Simulation summary

r2SCAN meta-GGA gives the (010) surface of BaCaCoN2 (C2/m) (ending in BaCaCoN2 over BaCaCoN2) a perpendicular relaxation of the outermost barium atoms away from the slab's central plane of 0.12 Å, a perpendicular relaxation of the outermost calcium atoms away from the slab's central plane of -0.04 Å and a perpendicular relaxation of the outermost cobalt atoms away from the slab's central plane of -0.12 Å.